According to DFT (PBEsol), C49 HfSi2 [Cmcm] (at 8 GPa) has a lowest zone-center optical phonon frequency (negative if imaginary) of 128.1 cm⁻¹.
At the GAM level, In₃Al₂P₂Sb₃ [#160] (+3% biaxial strain parallel to (0001), zero out-of-plane strain) shows a lowest zone-center optical phonon frequency (negative if imaginary) of 32.09 cm⁻¹.
At the HSE06 hybrid DFT level, Ba₃Mg₂Cu₂Bi₄ [#164] shows a lowest zone-center optical phonon frequency (negative if imaginary) of 32.54 cm⁻¹.
According to r2SCAN meta-GGA, CuBC₄N₄ [#215] has a lowest zone-center optical phonon frequency (negative if imaginary) of 82.48 cm⁻¹, an average electronic part of the relative permittivity of 3.121, a direction-averaged n(0) of 1.766 and an optical anisotropy Δn (n_e − n_o) of 0.000.
At the DFT (PBEsol) level, BeSiP₂ [#33] shows a lowest zone-center optical phonon frequency (negative if imaginary) of 124.7 cm⁻¹.
According to DFT (PBEsol), KGaPH [#156] has a lowest zone-center optical phonon frequency (negative if imaginary) of 109.1 cm⁻¹, an average electronic part of the relative permittivity of 6.649 and a direction-averaged n(0) of 2.579.
At the SevenNet-0 (machine-learned potential) level, NbAsP [#12] (under +1.2% shear between [001] and [010]) shows a lowest zone-center optical phonon frequency (negative if imaginary) of 87.33 cm⁻¹.
At the r2SCAN meta-GGA level, Sr₂CdH₆ [#225] shows a lowest zone-center optical phonon frequency (negative if imaginary) of -309.6 cm⁻¹, an average electronic part of the relative permittivity of 5.031, a direction-averaged n(0) of 2.243 and an optical anisotropy Δn (n_e − n_o) of 0.000.